Calculated properties

RbSmO2 in R-3m; GW (G0W0@r2SCAN) (remark: 4f levels left out); calculated Eg^dir 5.84 eV; Z_VBM 0.76; quasi-particle pole strength at the conduction band bottom 0.85
Fe2CoPd in Cmmm; PET-OMat-S (machine-learned potential); lowest zone-centre optic mode frequency (negative when imaginary) 86.81 cm⁻¹
Ba2CuSi2O7 in C2/c; r2SCAN meta-GGA; n-type DOS effective mass 14 m_0; conduction-band effective DOS at 300 K 1.3e+21 cm⁻³; gap to the next-higher conduction band in the same spin channel 2.80 eV; mh* 7.3 m_0; mh* (DOS) 14 m_0; effective density of states in the valence band at 300 K 1.2e+21 cm⁻³
SrCuGa2Sn in Imm2; HSE06 hybrid DFT; calculated Eg 0.00 eV